PET-OMat-S+D3(BJ) (machine-learned potential) gives RbTaSI4 in C2, monoclinic a unit cell volume of 510.1 Å³ and a number of formula units Z of 2.